Simulation summary

crystal & symmetry & system & method & zero-phonon line (ZPL) for electron capture at q = 0 [eV] & lattice relaxation energy for electron capture by the 0 charge state [eV] & mean phonon energy of the q → q − 1 electron-capture transition with q = 0 [meV] & lower bound on the Huang–Rhys factor S for electron capture in charge state 0 & classical CC-diagram barrier to nonradiative electron trapping by a defect of charge 0 [eV] & luminescence peak if a centre of charge 0 captures an electron radiatively [eV] \\
\hline
BiMg$_3$N & Pm$\bar{3}$m & N self-interstitial & r²SCAN with HSE06 band edges & 0.79 & 0.16 & 37 & 4.2 & 0.64 & 0.63 \\